Simulation summary

hybrid DFT (HSE06) predicts that Ac2HgF8 in No. 12 has a calculated lowest direct bandgap of 5.76 eV, a bandgap calculated with spin–orbit coupling (SOC) of 5.31 eV and a calculated SOC-corrected minimum direct gap of 5.57 eV. r2SCAN+rVV10 gives MgPb2As2 in Cmc21 an electron effective mass for density of states calculations of 0.83 m₀, an effective DOS N_c (T = 300 K) of 1.9e+19 cm^-3, an energy difference between the first and second conduction bands of 0.26 eV, a m_h of 0.35 m₀, a hole DOS effective mass of 1.2 m₀ and a VB effective density of states at 300 K of 3.4e+19 cm^-3. HSE06+BSE gives ScAgF4 in No. 123 a ground-state direct-exciton binding energy of 1.694 eV and a n at 589 nm including e–h interaction of 1.717. DFT (r2SCAN) gives YPd9In2 in P4/mmm a g(E_F) of 0.66 per eV per atom. r2SCAN+U+rVV10 predicts that Tl3In3CrBr8 in No. 12 has an average Bader volume of Tl of 32.9 Å³, an average Bader volume of In of 31.8 Å³, an average Bader volume of Cr of 13.2 Å³ and an average Bader volume of Br of 37.5 Å³. r2SCAN+rVV10 gives the (011) face of H2O in No. 20 (remark: perhaps lowered by a distortion) a surface energy γ of 0.66 J/m2. In experiments on H2O (ice, P63/mmc), the mean surface energy is 0.12 J/m² (273 K). hybrid DFT (HSE06) gives CaAg4F6 in No. 1 a calculated energy gap of 2.43 eV. hybrid DFT (HSE06) gives WGe2 in I4/mmm (+0.5% uniaxial strain along [110]) a lowest q = 0 optical phonon frequency ν_opt (minus sign if imaginary) of 162.6 1/cm. DFT (r2SCAN) gives KNaZnH4 in No. 11 an electron effective mass of 0.69 m₀. DFT (r2SCAN) predicts that Ca3SiO5 in No. 186 has a bulk modulus B_0 of 105 GPa. HISS predicts that Ba2Sr2Ge2AsSe7 in No. 1 (well-separated dopants) (remark: doubtful: it includes the strain energy of another functional's geometry) has an energy change ΔE on forming the pair from isolated defects of -0.180 eV. hybrid DFT (HSE06) gives NaAuThSe3 in No. 63 a calculated lowest direct bandgap of 2.11 eV, a bandgap calculated with spin–orbit coupling (SOC) of 2.04 eV and a calculated SOC-corrected minimum direct gap of 2.04 eV. hybrid DFT (HSE06) gives Li_Zn in Zn2SiO4-II (remark: further charges may be stable) an ε(−/0) − E_v of 0.76 eV and an E_c − ε(−/0) of 3.98 eV. DFT (r2SCAN) predicts that Zr3Pd in Cmcm has a ρλ figure of merit along the worst transport axis of 25.2 ×10⁻¹⁶ Ω m². MS-B86bl gives S_P (next to 3 Fe and 6 Ti) in TiFeP in No. 189 (1 of 9 replaced) (remark: doubtful: it includes the strain energy of another functional's geometry) an energy of substitution of 0.74 eV. DFT (r2SCAN) gives the (132) face of TaAs4O8F in No. 99 (remark: perhaps lowered by a distortion) a surface energy γ of 0.50 J/m2.